First-principles data

Within MACE-MPA-0 (machine-learned potential), Sn4Si3C (P3m1) is found to have a cell volume V (Z = 1) of 197.7 Å³ and a volume per atom of 24.71 Å³.
Within DFT (r2SCAN), Ag6Ga5Al (C2/m) is found to have a cell volume V of 407.3 Å³ and a number of atoms in the cell of 24.
Within DFT (PBEsol), TaRhPtPd (I-4m2) is found to have a cell volume V (8 atoms) of 119.0 Å³.
Within r²SCAN+rVV10, In5Te6 (C2/m, monoclinic) is found to have a cell volume V (22 atoms) of 668.8 Å³.
Within r²SCAN+rVV10, Sr2AuSb (Fm-3m) is found to have a cell volume V (Z = 4) of 480.8 Å³.
Within OFR2, BaCaFeO6Sr (F-43m, cubic) is found to have a cell volume V (Z = 4) of 533.4 Å³.
tetragonal zirconia was studied in SevenNet-0 (machine-learned potential), where its cell volume V equals 70.51 Å³ and its number of atoms in the cell equals 6.
MnO8V2W (Cmmm, orthorhombic) was studied in DFT (PBEsol), where its cell volume V (Z = 2) equals 242.4 Å³ and its volume per atom equals 10.10 Å³.
Within DFT-LDA, 2H-tungsten ditelluride is found to have a cell volume V (Z = 2) of 143.4 Å³ and a volume per atom of 23.89 Å³.
AgCuF6 (P312, trigonal) was studied in PET-MAD-S 1.6 (machine-learned potential), where its cell volume V (8 atoms) equals 97.14 Å³ and its volume per atom equals 12.14 Å³.
C2Nb3 (Immm, orthorhombic) was studied in DFT (r2SCAN), where its cell volume V equals 131.4 Å³ and its number of formula units Z equals 2.
Within DFT (PBEsol), rock-salt nickel hydride is found to have a cell volume V (8 atoms) of 49.44 Å³.
Bi4O3Sr10 (I4/mmm, tetragonal) was studied in r²SCAN+rVV10, where its cell volume V (Z = 2) equals 984.6 Å³.
Within DFT (r2SCAN), AuCa4Pd3 (Pmm2, orthorhombic) is found to have a cell volume V of 189.8 Å³ and a number of formula units Z of 1.
CuGeO3 (P21/c) was studied in DFT (r2SCAN), where its cell volume V (20 atoms) equals 204.4 Å³.
Within DFT (r2SCAN), AgGe4La2Pt (Amm2, orthorhombic) is found to have a cell volume V of 348.3 Å³ and a number of formula units Z of 2.
Sr2ThMn2As4 (C2/m) was studied in DFT (r2SCAN), where its cell volume V equals 460.6 Å³ and its number of atoms in the cell equals 18.
Within rigid-ion Morse (force field), brookite titanium dioxide is found to have a cell volume V (24 atoms) of 259.5 Å³.
rock-salt lutetium monosulfide (Fm-3m, cubic) was studied in SevenNet-l3i5 (machine-learned potential), where its cell volume V (Z = 4) equals 155.9 Å³ and its volume per atom equals 19.49 Å³.
SSbScTe2 (Cm, monoclinic) was studied in DFT (PBEsol), where its cell volume V equals 575.0 Å³, its number of atoms in the cell equals 20 and its volume per atom equals 28.75 Å³.
Ba2Ca2Au4BiSb3 (Cm) was studied in DFT (PBEsol), where its cell volume V (Z = 2) equals 652.3 Å³.
Within r²SCAN+rVV10, CsNdS2 (P63/mmc, hexagonal) is found to have a cell volume V (Z = 2) of 246.3 Å³.
Br6ReV (P31m, trigonal) was studied in r²SCAN+U, where its cell volume V (Z = 1) equals 246.5 Å³.
Rb2NaRhCl6 (P-3m1) was studied in r²SCAN+rVV10, where its cell volume V equals 267.8 Å³ and its number of atoms in the cell equals 10.
Ag2MgSe4Zr (I-4, tetragonal) was studied in r²SCAN+D3(BJ), where its cell volume V (Z = 2) equals 431.0 Å³.
KZnAs (P4/nmm) was studied in r²SCAN+rVV10, where its cell volume V (6 atoms) equals 141.9 Å³ and its volume per atom equals 23.65 Å³.
Within DFT (r2SCAN), AgAlBe3O5 (R3m, rhombohedral) is found to have a cell volume V (hexagonal axes, Z = 3) of 253.5 Å³ and a volume per atom of 8.450 Å³.
ordered Sc0.5Al0.5N (R-3m, rhombohedral) was studied in DFT-LDA, where its cell volume V (hexagonal axes, 24 atoms) equals 228.3 Å³ and its volume per atom equals 9.511 Å³.
Within mBEEF, Be2KLiP2 (P-3m1, trigonal) is found to have a cell volume V of 101.9 Å³ and a number of formula units Z of 1.
Ba2IrO5 (Pnma, orthorhombic) was studied in DFT (r2SCAN), where its cell volume V equals 482.6 Å³ and its number of atoms in the cell equals 32.
Within DFT (PBE), AgCu4PdSn2 (R3m, rhombohedral) is found to have a cell volume V (hexagonal axes) of 383.9 Å³ and a number of atoms in the cell of 24.
Within DFT (PBE), NaLaZr2O6 (I-42m) is found to have a cell volume V of 275.9 Å³ and a number of atoms in the cell of 20.